According to r2SCAN, the (100) surface of CaB4O7 in Pmn21 (ending in half a plane of CaO over B, from the bulk band edges) has a surface electron affinity of -1.51 eV. According to HSE06, the (001) face of beta-Cu2V2O7 in C2/c, monoclinic (terminated by Cu over O, from the bulk band edges) has a surface electron affinity of 4.50 eV. At the r2SCAN level, the (010) surface of CuInSeS in Cc (ending in Se over In, from the bulk band edges) shows a surface electron affinity of 4.80 eV. At the HSE06 level, the (100) face of B20 RuGe (terminated by Ru over Ge, from the bulk band edges) shows a surface electron affinity of 3.97 eV. At the r2SCAN+D4 level, the (001) face of LaCuO3 in P21/c, monoclinic (12.5 Å thick layer) shows a surface electron affinity of 3.68 eV. At the HSE06 level, the (110) face of thorianite (ThO2) (terminated by half a plane of ThO2 over ThO2, from the bulk band edges) shows a surface electron affinity of 0.04 eV. At the r2SCAN+U level, the (10-1) face of Ca2MnHfO6 in P21/c, monoclinic (terminated by O over O and O, from the bulk band edges) shows a surface electron affinity of 3.91 eV. At the HSE06 level, the (001) surface of stannite CuZn2InS4 in I-42m (ending in half a plane of Zn over 2 S, from the bulk band edges) shows a surface electron affinity of 3.56 eV. At the HSE06 level, the (111) surface of Au2O3 in Fdd2 (ending in O over Au, from the bulk band edges) shows a surface electron affinity of 5.35 eV. According to HSE06, the (010) face of Cu2SiSe3 in Cc, monoclinic (terminated by CuSiSe2 over CuSe, from the bulk band edges) has a surface electron affinity of 4.14 eV. According to r2SCAN, the (11-20) face of CaMg2(SO4)3 in P63/m, hexagonal (terminated by 2 O over 2 O, S and 2 S, from the bulk band edges) has a surface electron affinity of 2.93 eV. At the HISS level, a sheet of NbPo2H in R3m (1 layer) shows a surface electron affinity of 3.10 eV.